r2SCAN+rVV10 gives HgCeCsTe3 [Cmcm] an electron mass (along a) of 0.25 m_e, an electron mass (along c) of 0.38 m_e and an electron mass (along b) of 0.77 m_e. DFT (r2SCAN) gives the (100) facet of Ti2La2SiO9 [C2/m] (terminated by O over La) an outer atoms move out from slab middle (O) of -0.16 Å. r2SCAN+rVV10 predicts that BiSbS3 [Pnma] has an elastic constant (C11) of 45.3 GPa, an elastic constant (C12) of 25.5 GPa, an elastic constant (C13) of 23.8 GPa, an elastic constant (C22) of 88.0 GPa, an elastic constant (C23) of 19.3 GPa and an elastic constant (C33) of 29.7 GPa. DFT (r2SCAN) predicts that KSiF6 [R-3m] has a volume of 13.3 Å³ per atom. DFT (r2SCAN) predicts that the (110) surface of Mo5Ge3 [I4/mcm] (ending in 2 Mo over Ge) has a work function of 4.45 eV. DFT (r2SCAN) predicts that the (001) facet of Zr5Si2Te [I4/mcm] (terminated by half a layer of Te over 2 Zr) has an outer atoms move out from slab middle (Te) of -0.12 Å. DFT (r2SCAN) gives a random alloy of Y0.35In0.65TaO4 [P2/c] a mean nearest neighbour distances (Y–O) of 2.27 Å and a mean nearest neighbour distances (In–O) of 2.18 Å. r2SCAN+rVV10 gives Zr2PSe2 [R-3m] a field gradient Vzz (Se) of 0.98 ×10²¹ V/m² and a field gradient's asymmetry (Se) of 0.00. r2SCAN+U gives MnLi2Cl6 [P2_1/c] an electrons per atom (filled shells, Mn 3d) of 5.0, a band centre from the valence band top (filled shells, Mn 3d) of -3.84 eV, an electrons per atom (filled shells, Cl 3p) of 5.5 and a band centre from the valence band top (filled shells, Cl 3p) of -1.64 eV. hybrid DFT (HSE06) predicts that V2AlScO6 [R3] has a formation energy of -3.06 eV per atom. Boltzmann equation in r2SCAN+rVV10 predicts that pyrite-type MgSe2 [Pa-3] has a share of the lattice thermal conductivity that is tunnelling between modes at 300 K by the Boltzmann equation in r2SCAN of 1.83 %, a ratio of the best direction's lattice thermal conductivity to the worst's at 300 K by the Boltzmann equation in r2SCAN of 1.00, a lattice thermal conductivity in its worst direction at 300 K by the Boltzmann equation in r2SCAN of 7.40 W/(m K), a mean width of the phonons, as a share of their frequency, at 300 K by the Boltzmann equation in r2SCAN of 1.13 %, a mean lattice thermal conductivity at 300 K by the Boltzmann equation in r2SCAN of 7.40 W/(m K) and a mean lattice thermal conductivity in r2SCAN with dispersion forces at 300 K in grains of 20 nm of 2.67 W/(m K). r2SCAN with HSE06 band edges gives oxygen on the nitrogen site in CaBa2C6O6N6 [R-3] (chemical potentials set by the host's decomposition products) a formation energy with Fermi level at valence band top (charge 0) of 3.13 eV and a formation energy with Fermi level at valence band top (charge -1) of 7.31 eV.